First-principles data

| Crystal | Functional | Remark | Result |
|---|---|---|---|
| Pm-3m NdZn(100) on Pnma YScO3(100) | r2SCAN+rVV10 | this method failed a lab check: work of separation | ideal work of separation 1.49 J/m^2 |
| Gd2Ti2O7(100) (Fd-3m)/Cd2GeAs4(001) (Pnma) interface | r2SCAN+rVV10 | - | ideal work of separation 0.822 J/m^2; shortest film–substrate distance 2.28 Å; interface dipole potential step ΔV -0.915 eV |
| Si2CN4(100) (Aea2)/CdSe(110) (F-43m) interface | r2SCAN+rVV10 | - | ideal work of separation 0.61 J/m^2; shortest film–substrate distance 2.23 Å; interface dipole potential step ΔV 0.21 eV |
| Hf2N2S(0001) (P-3m1)/BP(110) (F-43m) interface | r2SCAN+rVV10 | - | ideal work of separation 1.66 J/m^2; shortest film–substrate distance 1.52 Å; interface dipole potential step ΔV -1.15 eV |
| P4mm BaTiO3(100) on P-3m1 SrZn2As2(10-11) | r2SCAN+rVV10 | - | ideal work of separation 1.20 J/m^2; shortest film–substrate distance 2.29 Å; interface dipole potential step ΔV 0.01 eV |
| HfMo2(100) (Fd-3m)/Mn2Au(001) (I4/mmm) interface | r2SCAN+rVV10 | - | ideal work of separation 3.78 J/m^2; shortest film–substrate distance 2.45 Å; work function difference (film minus the substrate) -0.141 eV |
| Co(100) (Fm-3m)/HfSi2(010) (Cmcm) interface | r2SCAN+rVV10 | - | ideal work of separation 5.29 J/m^2; shortest film–substrate distance 2.33 Å; work function difference (film minus the substrate) -0.06 eV |
| Se(10-10) (P3_121)/InSe(0001) (R3m) interface | r2SCAN+rVV10 | - | ideal work of separation 0.206 J/m^2; shortest film–substrate distance 3.35 Å; interface dipole potential step ΔV 0.000263 eV |
| CdBr2(0001) (P6_3mc) [4H polytype]/Pr2O3(0001) (P-3m1) interface | r2SCAN+rVV10 | - | ideal work of separation 0.348 J/m^2; shortest film–substrate distance 3.44 Å; interface dipole potential step ΔV -0.288 eV |
| interface between Ag(111) and NiGe(011) | r2SCAN+rVV10 | - | ideal work of separation 1.92 J/m^2; W_ad (capped at 2γ_metal) 1.92 J/m^2; θ_c 57 deg; equilibrium interface separation d_eq 1.97 Å |
| Ag3PSe4(010) (Pmn2_1)/CuInSe2(101) (I-42d) interface | r2SCAN+rVV10 | - | ideal work of separation 0.324 J/m^2; shortest film–substrate distance 2.35 Å; interface dipole potential step ΔV -0.156 eV |
| TaRu(101) (P4/mmm)/LiNbO3(11-20) (R3c) interface | r2SCAN+rVV10 | this method failed a lab check: work of separation | ideal work of separation 3.01 J/m^2 |